Simulation summary

RbAlO2 (I-42d) | r2SCAN | E_ST (hole): 0.55 eV | depth of the in-gap state of the self-trapped hole: 1.50 eV
Y2Hf2O5Se2 (I4/mmm) | r2SCAN (remark: no self-trapped carrier was found) | E_ST (hole): 0.00 eV
Mg2AlO2(BO3) (P2/m) | r2SCAN | E_ST (hole): 1.29 eV | depth of the in-gap state of the self-trapped hole: 2.93 eV
PbThF8 (P-4) | r2SCAN+rVV10 | E_ST (hole): 1.49 eV | depth of the in-gap state of the self-trapped hole: 3.68 eV
α-LiGaO2 (R-3m) | r2SCAN | E_ST (hole): 0.64 eV | depth of the in-gap state of the self-trapped hole: 1.91 eV
Na3AgO2 (Ibam) | r2SCAN (remark: no self-trapped carrier was found) | E_ST (hole): 0.00 eV
LuScAl2O6 (Pmn21) | r2SCAN | E_ST (hole): 0.47 eV | depth of the in-gap state of the self-trapped hole: 1.59 eV
matlockite-type CaBrF | r2SCAN+rVV10 | E_ST (hole): 0.67 eV | depth of the in-gap state of the self-trapped hole: 2.32 eV
HgSO4 (Pmn21) | r2SCAN | E_ST (hole): 0.53 eV | depth of the in-gap state of the self-trapped hole: 2.10 eV
Li2WO4 (I-42d) | r2SCAN | E_ST (hole): 0.58 eV | depth of the in-gap state of the self-trapped hole: 1.97 eV
rock-salt RbF (Fm-3m) | r2SCAN | E_ST (hole): 1.20 eV | depth of the in-gap state of the self-trapped hole: 4.22 eV
Ba2CuO2Br (R-3m) | r2SCAN | E_ST (hole): 0.47 eV | depth of the in-gap state of the self-trapped hole: 1.07 eV